{"formula": "Y2NiAuGa4", "sg": "Amm2", "xc": "r2SCAN", "ΔE_hull [meV per atom]": 49, "cohesive energy E_c [eV/atom]": 4.16, "N(E_F) [per eV per atom]": 0.23, "unrenormalised electronic heat capacity coefficient [mJ/(mol K²)]": 4.40, "crystallographic density D_x [g/cm^3]": 8.21, "formation enthalpy with spin-orbit coupling [eV/atom]": -0.708}
{"formula": "TiNb5Rh6", "sg": "Immm", "xc": "r2SCAN", "ΔE_hull [meV per atom]": 0.0, "cohesive energy E_c [eV/atom]": 6.33, "N(E_F) [per eV per atom]": 0.69, "unrenormalised electronic heat capacity coefficient [mJ/(mol K²)]": 19.7, "crystallographic density D_x [g/cm^3]": 10.05}
{"formula": "Cu8AlSi2", "sg": "Immm", "xc": "r2SCAN", "ΔE_hull [meV per atom]": 41, "cohesive energy E_c [eV/atom]": 4.09, "N(E_F) [per eV per atom]": 0.24, "unrenormalised electronic heat capacity coefficient [mJ/(mol K²)]": 6.3, "crystallographic density D_x [g/cm^3]": 7.28}
{"formula": "Cu2Al5", "sg": "C2/c", "xc": "r2SCAN", "ΔE_hull [meV per atom]": 118, "cohesive energy E_c [eV/atom]": 3.74, "N(E_F) [per eV per atom]": 0.24, "unrenormalised electronic heat capacity coefficient [mJ/(mol K²)]": 3.92, "crystallographic density D_x [g/cm^3]": 4.09}
{"formula": "Sc2MnFe2", "sg": "Pmmn", "xc": "r2SCAN", "ΔE_hull [meV per atom]": 162, "cohesive energy E_c [eV/atom]": 4.10, "N(E_F) [per eV per atom]": 0.72, "unrenormalised electronic heat capacity coefficient [mJ/(mol K²)]": 8.50, "crystallographic density D_x [g/cm^3]": 5.08}
{"formula": "L12 Fe3Ni", "xc": "r2SCAN", "ΔE_hull [meV per atom]": 85, "cohesive energy E_c [eV/atom]": 4.64, "N(E_F) [per eV per atom]": 0.97, "unrenormalised electronic heat capacity coefficient [mJ/(mol K²)]": 9.16, "crystallographic density D_x [g/cm^3]": 8.06}
{"formula": "cubic BaMoO3", "xc": "r2SCAN", "ΔE_hull [meV per atom]": 0.0, "cohesive energy E_c [eV/atom]": 5.88, "N(E_F) [per eV per atom]": 0.31, "unrenormalised electronic heat capacity coefficient [mJ/(mol K²)]": 3.65, "crystallographic density D_x [g/cm^3]": 7.01, "lab value": "density 7.079 g/cm³ (perovskite type, X-ray cell volume)"}
{"formula": "Tm2NiSn6", "sg": "Cmmm", "xc": "r2SCAN", "remark": "4f levels left out", "ΔE_hull [meV per atom]": 0.0, "N(E_F) [per eV per atom]": 0.31, "unrenormalised electronic heat capacity coefficient [mJ/(mol K²)]": 6.57, "crystallographic density D_x [g/cm^3]": 8.68, "formation enthalpy with spin-orbit coupling [eV/atom]": -0.445}
{"formula": "LaMn2AsN2", "sg": "P21/m", "xc": "r2SCAN", "ΔE_hull [meV per atom]": 282, "cohesive energy E_c [eV/atom]": 4.53, "N(E_F) [per eV per atom]": 0.19, "unrenormalised electronic heat capacity coefficient [mJ/(mol K²)]": 2.64, "crystallographic density D_x [g/cm^3]": 6.23}
{"formula": "Zr5Ge2Te", "sg": "I4/mcm", "xc": "r2SCAN", "ΔE_hull [meV per atom]": 0.0, "cohesive energy E_c [eV/atom]": 5.68, "N(E_F) [per eV per atom]": 0.57, "unrenormalised electronic heat capacity coefficient [mJ/(mol K²)]": 10.80, "crystallographic density D_x [g/cm^3]": 7.38, "formation enthalpy with spin-orbit coupling [eV/atom]": -0.871}
{"formula": "Sr2HfZrAs4", "sg": "P2/m", "xc": "r2SCAN", "ΔE_hull [meV per atom]": 0.0, "cohesive energy E_c [eV/atom]": 4.74, "N(E_F) [per eV per atom]": 0.10, "unrenormalised electronic heat capacity coefficient [mJ/(mol K²)]": 1.92, "crystallographic density D_x [g/cm^3]": 6.23, "formation enthalpy with spin-orbit coupling [eV/atom]": -1.354}
{"formula": "K2PaPuSe4", "sg": "P2/m", "xc": "r2SCAN+rVV10", "ΔE_hull [meV per atom]": 16, "cohesive energy E_c [eV/atom]": 4.61, "N(E_F) [per eV per atom]": 0.61, "unrenormalised electronic heat capacity coefficient [mJ/(mol K²)]": 11.44, "crystallographic density D_x [g/cm^3]": 6.05, "formation enthalpy with spin-orbit coupling [eV/atom]": -1.692}
{"formula": "Zr3RhS", "sg": "Cmcm", "xc": "r2SCAN", "ΔE_hull [meV per atom]": 0.0, "cohesive energy E_c [eV/atom]": 6.21, "N(E_F) [per eV per atom]": 0.38, "unrenormalised electronic heat capacity coefficient [mJ/(mol K²)]": 4.45, "crystallographic density D_x [g/cm^3]": 6.92}
{"formula": "PrFe4B4", "sg": "P42/n", "xc": "r2SCAN", "ΔE_hull [meV per atom]": 53, "N(E_F) [per eV per atom]": 0.43, "unrenormalised electronic heat capacity coefficient [mJ/(mol K²)]": 9.09, "crystallographic density D_x [g/cm^3]": 6.86, "net magnetisation without the 4f contribution [μB per formula unit]": 0.00}
{"formula": "Ti5Ge4", "sg": "P41212", "xc": "r2SCAN", "ΔE_hull [meV per atom]": 0.0, "cohesive energy E_c [eV/atom]": 5.06, "N(E_F) [per eV per atom]": 0.66, "unrenormalised electronic heat capacity coefficient [mJ/(mol K²)]": 13.95, "crystallographic density D_x [g/cm^3]": 6.11}
{"formula": "Ce2CuS4", "sg": "P21/m", "xc": "r2SCAN", "ΔE_hull [meV per atom]": 34, "cohesive energy E_c [eV/atom]": 5.18, "N(E_F) [per eV per atom]": 0.49, "unrenormalised electronic heat capacity coefficient [mJ/(mol K²)]": 8.05, "crystallographic density D_x [g/cm^3]": 5.25}
{"formula": "CaLa6Mg", "sg": "C2/m", "xc": "r2SCAN", "ΔE_hull [meV per atom]": 65, "cohesive energy E_c [eV/atom]": 3.40, "N(E_F) [per eV per atom]": 1.28, "unrenormalised electronic heat capacity coefficient [mJ/(mol K²)]": 24.08, "crystallographic density D_x [g/cm^3]": 5.11}
{"formula": "BaIrO2", "sg": "Cmcm", "xc": "r2SCAN", "ΔE_hull [meV per atom]": 112, "cohesive energy E_c [eV/atom]": 5.47, "N(E_F) [per eV per atom]": 0.23, "unrenormalised electronic heat capacity coefficient [mJ/(mol K²)]": 2.16, "crystallographic density D_x [g/cm^3]": 8.69, "formation enthalpy with spin-orbit coupling [eV/atom]": -1.759}
{"formula": "BaAu12", "sg": "I4/mmm", "xc": "r2SCAN", "ΔE_hull [meV per atom]": 15, "cohesive energy E_c [eV/atom]": 3.53, "N(E_F) [per eV per atom]": 0.22, "unrenormalised electronic heat capacity coefficient [mJ/(mol K²)]": 6.6, "crystallographic density D_x [g/cm^3]": 16.17, "formation enthalpy with spin-orbit coupling [eV/atom]": -0.212}
{"formula": "Li3Pb", "sg": "Fm-3m", "xc": "r2SCAN", "ΔE_hull [meV per atom]": 1, "cohesive energy E_c [eV/atom]": 2.27, "N(E_F) [per eV per atom]": 0.31, "unrenormalised electronic heat capacity coefficient [mJ/(mol K²)]": 2.96, "crystallographic density D_x [g/cm^3]": 5.12, "formation enthalpy with spin-orbit coupling [eV/atom]": -0.416, "lab value": "density 5.06 g/cm³ (β-Li3Bi type, X-ray density, X-ray diffraction)"}
{"formula": "Ba3Au3Ga", "sg": "C2/m", "xc": "r2SCAN", "ΔE_hull [meV per atom]": 46, "cohesive energy E_c [eV/atom]": 3.47, "N(E_F) [per eV per atom]": 0.62, "unrenormalised electronic heat capacity coefficient [mJ/(mol K²)]": 10.15, "crystallographic density D_x [g/cm^3]": 8.10, "formation enthalpy with spin-orbit coupling [eV/atom]": -0.720}
{"formula": "SrAcCu2F8", "sg": "I-4", "xc": "r2SCAN", "ΔE_hull [meV per atom]": 117, "cohesive energy E_c [eV/atom]": 4.84, "N(E_F) [per eV per atom]": 0.85, "unrenormalised electronic heat capacity coefficient [mJ/(mol K²)]": 24.1, "crystallographic density D_x [g/cm^3]": 5.37, "formation enthalpy with spin-orbit coupling [eV/atom]": -3.164}
{"formula": "Cu4Au3Ga", "sg": "Immm", "xc": "r2SCAN", "ΔE_hull [meV per atom]": 27, "cohesive energy E_c [eV/atom]": 3.65, "N(E_F) [per eV per atom]": 0.24, "unrenormalised electronic heat capacity coefficient [mJ/(mol K²)]": 4.56, "crystallographic density D_x [g/cm^3]": 13.31, "formation enthalpy with spin-orbit coupling [eV/atom]": -0.074}
{"formula": "MgCo2Al3", "sg": "P4/mmm", "xc": "r2SCAN", "ΔE_hull [meV per atom]": 77, "cohesive energy E_c [eV/atom]": 3.98, "N(E_F) [per eV per atom]": 0.33, "unrenormalised electronic heat capacity coefficient [mJ/(mol K²)]": 4.62, "crystallographic density D_x [g/cm^3]": 4.49}